CuGaGeS4 in I-4, No. 82; DFT-r2SCAN; phonon entropy at 50 K: 18.9 J/(mol K); phonon entropy at 100 K: 61.6 J/(mol K); phonon entropy at 200 K: 140.0 J/(mol K); phonon entropy at 298 K: 198.8 J/(mol K); phonon entropy at 600 K: 312.9 J/(mol K); phonon entropy at 1000 K: 400.4 J/(mol K)
CsYCdSe3 in Cmcm, No. 63; r2SCAN+rVV10; phonon entropy at 50 K: 46.8 J/(mol K); phonon entropy at 100 K: 112.8 J/(mol K); phonon entropy at 200 K: 202.8 J/(mol K); phonon entropy at 298 K: 259.8 J/(mol K); phonon entropy at 600 K: 362.4 J/(mol K); phonon entropy at 1000 K: 438.6 J/(mol K)
Zr3O in P6322; DFT-r2SCAN; phonon entropy at 50 K: 7.6 J/(mol K); phonon entropy at 100 K: 31.6 J/(mol K); phonon entropy at 200 K: 77.2 J/(mol K); phonon entropy at 298 K: 110.8 J/(mol K); phonon entropy at 600 K: 176.4 J/(mol K); phonon entropy at 1000 K: 226.4 J/(mol K)
sulvanite Cu3NbSe4 in P-43m; DFT-r2SCAN; phonon entropy at 50 K: 36.0 J/(mol K); phonon entropy at 100 K: 104.0 J/(mol K); phonon entropy at 200 K: 212.8 J/(mol K); phonon entropy at 298 K: 285.6 J/(mol K); phonon entropy at 600 K: 420.8 J/(mol K); phonon entropy at 1000 K: 521.6 J/(mol K)
BaEu2PtO5 in P-4b2, No. 117; DFT-r2SCAN; phonon entropy at 50 K: 25.2 J/(mol K); phonon entropy at 100 K: 82.8 J/(mol K); phonon entropy at 200 K: 180.9 J/(mol K); phonon entropy at 298 K: 253.8 J/(mol K); phonon entropy at 600 K: 397.8 J/(mol K); phonon entropy at 1000 K: 509.4 J/(mol K)
AgMg2GaTe4 in I-42m, No. 121; r2SCAN+rVV10; phonon entropy at 50 K: 64.8 J/(mol K); phonon entropy at 100 K: 144.0 J/(mol K); phonon entropy at 200 K: 256.8 J/(mol K); phonon entropy at 298 K: 330.4 J/(mol K); phonon entropy at 600 K: 466.4 J/(mol K); phonon entropy at 1000 K: 567.2 J/(mol K)
KBiSe2 in R-3m; r2SCAN+rVV10; phonon entropy at 50 K: 30.0 J/(mol K); phonon entropy at 100 K: 76.4 J/(mol K); phonon entropy at 200 K: 138.4 J/(mol K); phonon entropy at 298 K: 176.8 J/(mol K); phonon entropy at 600 K: 245.6 J/(mol K); phonon entropy at 1000 K: 296.4 J/(mol K)
GdPdP in P6_3/mmc, No. 194; DFT-r2SCAN; phonon entropy at 50 K: 14.1 J/(mol K); phonon entropy at 100 K: 41.7 J/(mol K); phonon entropy at 200 K: 82.8 J/(mol K); phonon entropy at 298 K: 110.1 J/(mol K); phonon entropy at 600 K: 160.8 J/(mol K); phonon entropy at 1000 K: 198.6 J/(mol K)
PrCd in Pm-3m, No. 221; DFT-r2SCAN; phonon entropy at 50 K: 22.8 J/(mol K); phonon entropy at 100 K: 50.0 J/(mol K); phonon entropy at 200 K: 82.4 J/(mol K); phonon entropy at 298 K: 102.0 J/(mol K); phonon entropy at 600 K: 136.6 J/(mol K); phonon entropy at 1000 K: 162.0 J/(mol K)
GdRuO4 in C2/c; DFT-r2SCAN; phonon entropy at 50 K: 7.2 J/(mol K); phonon entropy at 100 K: 28.8 J/(mol K); phonon entropy at 200 K: 76.2 J/(mol K); phonon entropy at 298 K: 118.2 J/(mol K); phonon entropy at 600 K: 208.2 J/(mol K); phonon entropy at 1000 K: 281.4 J/(mol K)
Ga2O3 in P6_3/mmc, No. 194; DFT-r2SCAN; phonon entropy at 50 K: 4.0 J/(mol K); phonon entropy at 100 K: 19.0 J/(mol K); phonon entropy at 200 K: 56.5 J/(mol K); phonon entropy at 298 K: 89.5 J/(mol K); phonon entropy at 600 K: 163.5 J/(mol K); phonon entropy at 1000 K: 223.5 J/(mol K) [measured: Ga2O3 (C2/m): standard entropy 20.23 cal/(mol K) (298 K)]
Pd17Se15 in Pm-3m, No. 221; DFT-r2SCAN; phonon entropy at 50 K: 154 J/(mol K); phonon entropy at 100 K: 438 J/(mol K); phonon entropy at 200 K: 886 J/(mol K); phonon entropy at 298 K: 1181 J/(mol K); phonon entropy at 600 K: 1725 J/(mol K); phonon entropy at 1000 K: 2131 J/(mol K)